First-principles data

At the r²SCAN+U and HSE06 level, NiRb2O2 in I4/mmm, no. 139 shows a static permittivity of 6.
According to r2SCAN, Au2PtNiBa6 in R3, no. 146 has a states at the Fermi level of 0.46 per eV per atom.